First-principles data

| crystal | space group | functional | volume of the conventional unit cell (hexagonal axes, Z = 3) [Å³] |
|---|---|---|---|
| HfTaC2 | R-3m, No. 166 | rev-vdW-DF2 | 139.8 |